Calculated properties

RbAg₂SbS₄ [P3₂21] / r2SCAN+rVV10 / heat of formation: -0.48 eV per atom
lanthanum nickel borocarbide [I4/mmm] / DFT (r2SCAN) / heat of formation: -0.47 eV per atom
Rb₂CaNp₃O₁₂ [C2/m] / r2SCAN+U / heat of formation: -2.70 eV per atom
rock-salt MnO [Fm-3m] / BEEF-vdW / heat of formation: -1.48 eV per atom [experimental value: formation enthalpy -92 kcal/mol (manganosite, 298 K)]